When Bi2CaO4 (C2/m) (at a temperature of 600 K) is calculated with r2SCAN+rVV10, the cubic anharmonic force as a percentage of the harmonic force at classical thermal displacements is 24, the four-phonon share of heat-carrying phonon scattering in per cent is 17 and the 100 × κ_C/(κ_P + κ_C) is 20.
When AgNa3F3Br (Pm-3m) is calculated with DFT-LDA (remark: doubtful: it includes the strain energy of another functional's geometry), the E_form is -1.91 eV atom⁻¹.
We ran r2SCAN+U on FeSrNaF6 (P212121) and found that its m_h* (∥ c) is 22 m_e and its m*_h,b is 28 m_e.
When Sr3Th2PuN6 (C2/m) is calculated with r2SCAN meta-GGA, the spontaneous magnetization is 0.22 T.
We ran HSE06 hybrid DFT on C12H8MnN2Se3Sn (P-1) and found that its computed E_gap is 2.33 eV.
We ran r2SCAN shifted to the HSE06 gap on ordered Sr0.5Ca0.5AlSiN3 (P1) and found that its refractive index n (λ → ∞) is 2.05, its high-frequency dielectric constant is 4.22, its refractive index n (λ = 589 nm) is 2.10, its birefringence in the long-wavelength limit is 0.045, its optical birefringence at 589 nm is 0.052 and its Abbe number is 35.
We ran HSE06 with spin–orbit coupling on Sc4GeTe4 (C2/m) and found that its intrinsic carrier concentration n_i at room temperature is 1.3e+20 cm^-3, its intrinsic carrier concentration n_i at T = 600 K is 1.5e+20 cm^-3 and its intrinsic carrier concentration n_i at T = 900 K is 1.8e+20 cm^-3.
When Ag2Te2S (C2/m) is calculated with HSE06 hybrid DFT, the mean density of states in a window of roughly ±0.2 eV centred on E_F is 0.358 states/eV per atom.
When Sn2Sb2Te2Se3 (Cm) is calculated with HSE06 hybrid DFT, the E_form is -0.21 eV atom⁻¹.
When PdPrP (P63/mmc) is calculated with r2SCAN meta-GGA, the imaginary dielectric function ε_2 (interband only) at 3 eV is 9.2 and the imaginary dielectric function ε_2 (interband only) at 5 eV is 8.5.
When La3Ag4Sn2 (C2/m) is calculated with r2SCAN meta-GGA, the volume-normalized absorption cross section of a small nanosphere in water (400–700 nm) is 22 μm²/μm³ and the volume-normalized absorption cross section of a small nanosphere in water (700–1350 nm) is 5.3 μm²/μm³.
When YPt5Sn2 (Immm) is calculated with r2SCAN meta-GGA (remark: metallic, and in good metals electrons carry most of the heat), the Pugh's ratio B/G is 3.02, the P-wave velocity V_P is 4.04 km/s, the shear sound velocity is 1.94 km/s, the average sound velocity is 2.18 km/s, the Θ_D is 242 K and the κ_min is 0.62 W m⁻¹ K⁻¹.
When the (011) surface of MgTi4N5 (Immm) (ending in half a plane of Mg over N) is calculated with r2SCAN meta-GGA, the surface energy is 1.89 J m-2.
When Ti4O7 (C2/m) is calculated with r2SCAN+U, the magnetic moment per atom is 0.00 Bohr magnetons per atom.
As measured, Ba5P3O12Cl (P63/m) has a refractive index of 1.701 (at 589 nm, in the basal plane). When Ba5P3O12Cl (P63/m) is calculated with r2SCAN meta-GGA, the high-frequency dielectric constant is 2.94, the ε_ion is 7.15, the n is 1.72, the double refraction is 0.001, the sub-gap reflectivity R is 0.069 and the electronic contribution to the polarizability is 33.1 Å³ per formula unit.
When FeKGe2O6 (C2/c) is calculated with HSE06 hybrid DFT, the largest magnitude of the magnetisation integrated over one Fe-centred atomic sphere is 4.04 μB and the largest magnitude of the magnetisation integrated over one O-centred atomic sphere is 0.10 μB.
When SnMnTi (P63/mmc) is calculated with r2SCAN with spin–orbit coupling, the net spin magnetization is 0.47 T.
We ran r2SCAN meta-GGA on the (101) surface of NiPd2Zn (P4/mmm) and found that its workfunction is 4.34 eV.
When GeSeS glass (atomic ratio Ge:Se:S = 32:31:37) is calculated with r2SCAN+rVV10 (remark: a learned potential made the glass), the mass density (ρ) is 3.342 g/cm3, the elastic modulus is 14.114 GPa, the mean number of nearest neighbours is 2.627, the mean bond length is 2.298 Å and the energy of formation from the elements is -0.235 eV atom⁻¹.
We ran r2SCAN+rVV10 on SrLa2Se4 (I-42d) and found that its square root of the per-axis mean-square displacement (MSD) of Sr at 0 K is 0.043 Å, its square root of the per-axis mean-square displacement (MSD) of La at 0 K is 0.037 Å and its square root of the per-axis mean-square displacement (MSD) of Se at 0 K is 0.043 Å.
We ran r2SCAN meta-GGA on La2AuZn16 (R3m) and found that its E_form is -0.32 eV atom⁻¹.
We ran r2SCAN+U on CoYbO3 (Pnma) and found that its conduction-band effective mass along b is 11 m_e.
When Sc2Ge5 (Pmmn) is calculated with r2SCAN meta-GGA, the imaginary dielectric function ε_2 (interband only) at 3 eV is 17 and the imaginary dielectric function ε_2 (interband only) at 5 eV is 9.3.
We ran HSE06 with spin–orbit coupling on Hf2ZnSrN4 (Cmcm) and found that its intrinsic Seebeck coefficient along the a axis at 900 K is -579 μV K⁻¹ and its thermoelectric power of the undoped crystal parallel to the b axis at 900 K is -634 μV K⁻¹.